Computed values

NiPdSe2 (Pnnm); PBEsol+DMFT; electronic heat capacity coefficient γ: 5.524 mJ/(mol K²)
TaVWRu (P4mm); PBEsol+DMFT; electronic heat capacity coefficient γ: 4.580 mJ/(mol K²)
BaMg5Bi4 (P-3m1); r2SCAN+rVV10; vibrational entropy (50 K): 79 J/(mol K); vibrational entropy (100 K): 181 J/(mol K); vibrational entropy (200 K): 326 J/(mol K); vibrational entropy (298 K): 420 J/(mol K); vibrational entropy (600 K): 590 J/(mol K); vibrational entropy (1000 K): 717 J/(mol K)
WVS4 (Cmm2); PBEsol+DMFT; electronic heat capacity coefficient γ: 7.824 mJ/(mol K²)
orthorhombic InGaS3 (Cmc21); r2SCAN+rVV10; isochoric heat capacity (50 K): 30.0 J/(mol K); isochoric heat capacity (100 K): 64.5 J/(mol K); isochoric heat capacity (200 K): 100.5 J/(mol K); isochoric heat capacity (298 K): 112.5 J/(mol K); isochoric heat capacity (600 K): 121.5 J/(mol K); isochoric heat capacity (1000 K): 123.5 J/(mol K)
trigonal BiAlIrO6 (P-31c); r2SCAN meta-GGA; vibrational entropy (50 K): 16.2 J/(mol K); vibrational entropy (100 K): 48.6 J/(mol K); vibrational entropy (200 K): 115.2 J/(mol K); vibrational entropy (298 K): 174.6 J/(mol K); vibrational entropy (600 K): 306.9 J/(mol K); vibrational entropy (1000 K): 415.8 J/(mol K)
trigonal La2GdO3 (P-3m1); r2SCAN, harmonic; vibrational entropy at 298 K by r2SCAN: 171.6 J/(mol K); highest phonon at Γ without the LO shift by r2SCAN: 363 cm⁻¹; most imaginary phonon (negative, or 0 if there is none) by r2SCAN: 0 cm⁻¹; lowest optical phonon at Γ (negative if imaginary) by r2SCAN: 93 cm⁻¹; mean phonon frequency by r2SCAN: 220 cm⁻¹; zero-point energy by r2SCAN: 41.0 meV per atom
monoclinic YAu3Ga2 (C2/m); r2SCAN meta-GGA; energy above hull: 19 meV/atom; cohesive energy: 3.91 eV/atom; states at Fermi level: 0.34 per eV per atom; unenhanced Sommerfeld coefficient: 4.86 mJ/(mol K²); density: 11.73 g/cm³; formation energy with spin-orbit coupling: -0.590 eV/atom
rhombohedral MnAlCr2Se6 (R3); r2SCAN meta-GGA; energy above hull: 93 meV/atom; cohesive energy: 3.70 eV/atom; states at Fermi level: 0.33 per eV per atom; unenhanced Sommerfeld coefficient: 7.7 mJ/(mol K²); density: 5.35 g/cm³
tetragonal TiRhCoGa (I-4m2); PBEsol+DMFT; electronic heat capacity coefficient γ: 15.920 mJ/(mol K²)
tetragonal Y3Al2 (P42/mnm); r2SCAN meta-GGA; heat capacity at constant pressure at 300 K: 123.0 J/(mol K); specific heat at 300 K: 0.383 J/(g K); electrons part of heat capacity: 3.0 J/(mol K)
cubic KNa4Pd3F12 (Im-3); r2SCAN meta-GGA; energy above hull: 18 meV/atom; cohesive energy: 3.65 eV/atom; states at Fermi level: 0.61 per eV per atom; unenhanced Sommerfeld coefficient: 28.6 mJ/(mol K²); density: 4.12 g/cm³